We ran r²SCAN on HfTaO3N in P21 and found that its volume is 11.2 Å³/atom.
When AsBaS3 in P21/c is calculated with r2SCAN+rVV10, the volume is 27.2 Å³/atom.
We ran r²SCAN on the BaO5Sr4 (31-2) surface in C2/m (terminated by BaO5Sr4 over BaO5Sr4) and found that its outer atoms move out from slab middle (O) is -0.10 Å, its outer atoms move out from slab middle (Sr) is -0.07 Å and its outer atoms move out from slab middle (Ba) is 0.18 Å.
When GaOSc2Y in Cmcm is calculated with r²SCAN, the density is 4.853 g/cm³, the mean distance to the nearest neighbour is 2.425 Å, the lattice constant a is 3.452 Å, the lattice constant b is 11.44 Å, the lattice constant c is 9.167 Å and the mean distance from Y to its 2 nearest neighbours is 2.357 Å.